Simulation summary

crystal	symmetry	functional	remark	ratio of bulk to shear moduli (K/G)	speed of sound (longitudinal) [km/s]	transverse acoustic velocity [km/s]	v_m [km/s]	Debye temperature [K]	amorphous limit of the lattice thermal conductivity [W m-1 K-1]
BaYPd4In2 intermetallic	P-6m2, no. 187	r²SCAN	metallic, and in good metals electrons carry most of the heat	2.66	3.62	1.81	2.03	213	0.50
Hf6Ga2As (hafnium gallium arsenide)	P-62m, no. 189	r²SCAN	metallic, and in good metals electrons carry most of the heat	1.74	4.42	2.52	2.80	310	0.73